Calculated properties

Calculations on Al2Hf5N3 (R-3m, no. 166) with r2SCAN yield a rigidity modulus of 131 GPa, an E-modulus of 316 GPa, a Poisson coefficient of 0.21, a D_calc of 11.1 g/cm³, a bulk modulus of 181 GPa and a universal anisotropy of 0.07.